Computed values

| Formula | Space group | Theory | Remark | Result |
|---|---|---|---|---|
| LaPt₃ | Pm3̄m | WC | doubtful | average electron speed at the Fermi level 4.258 10⁵ m/s |
| Hf₂ZnGe | P2₁/m | DFT (r2SCAN) | - | Zn-site Vzz 3.62 ×10²¹ V/m²; quadrupole asymmetry parameter for zinc 0.79; Zn quadrupolar coupling magnitude 10.7 MHz; max. NQR freq. (Zn) 2.92 MHz; Ge-site Vzz 1.96 ×10²¹ V/m²; quadrupole asymmetry parameter for germanium 0.65 |
| BaSr₂Fe₂N₄ | Immm | DFT (r2SCAN) | elastically unstable | elastic modulus c11 124 GPa; elastic modulus c12 27.8 GPa; elastic modulus c13 56.4 GPa; elastic modulus c22 134 GPa; elastic modulus c23 43.0 GPa; elastic modulus c33 155 GPa |
| Co₂TiIn | Fm3̄m | DFT (r2SCAN) | - | real relative permittivity (n² − k²) at 633 nm 13; optical dielectric constant (imaginary part, 633 nm) 24 |
| BaIr₂Ru | R3m | MACE-MPA-0 (machine-learned potential) | - | elastic stiffness constant C44 14.68 GPa; Poisson's ratio (Hill) 0.319 |
| Tm₅Co₂Au | I4/mcm | DFT (r2SCAN) | - | atomic volume 22.0 Å^3/atom |
| Rb3P | P63/mmc | r²SCAN+rVV10 shifted to the HSE06 gap | - | no(589 nm) 1.69; refractive index at 589 nm for light polarized along c 2.83 |
| LiAlB₁₄ | Imma | DFT (r2SCAN) | - | electron effective mass along [100] 0.28 m_e; me* along b 0.43 m_e; effective electron mass in the c direction 0.93 m_e |